Simulation summary

| crystal | theory | remark | calculated forbidden gap width of the dielectric [eV] |
|---|---|---|---|
| GaN channel with an a-La0.6Si0.4O1.7 dielectric | dielectric-dependent PBE0 | a learned potential made the glass | 6.51 |
| amorphous Ba0.6Hf0.4O1.4 on GaN | dielectric-dependent PBE0 | a learned potential made the glass | 5.235 |
| GaP channel with an a-Hf0.6Si0.4O2 dielectric | dielectric-dependent PBE0 | a learned potential made the glass; this method failed its lab check | 7.376 |
| 4H-SiC channel with an a-Si0.9Al0.1O1.95 dielectric | dielectric-dependent PBE0 | a learned potential made the glass | 9.319 |
| amorphous Hf0.9Zr0.1O2 on 4H-SiC | dielectric-dependent PBE0 | a learned potential made the glass | 6.12 |
| GaN channel with an a-P0.8Ga0.2O2.3 dielectric | dielectric-dependent PBE0 | a learned potential made the glass | 8.80 |
| GaN channel with an a-Al0.7Nb0.3O1.8 dielectric | dielectric-dependent PBE0 | a learned potential made the glass | 5.992 |
| Si channel with an a-Ta0.9Si0.1O2.45 dielectric | dielectric-dependent PBE0 | a learned potential made the glass; this method failed its lab check | 5.789 |